According to DFT (LDA), the (001) surface of CaRhSn2 (space group Cmcm) (11.2 Å film) has an electronic density of states near the Fermi level (within about 0.2 eV) of 0.518 states/eV per atom.